Simulation summary

Re₃AlO₁₂ (space group C2/c, No. 15) by r²SCANh -> unit cell volume 2322 Å³, number of formula units Z 8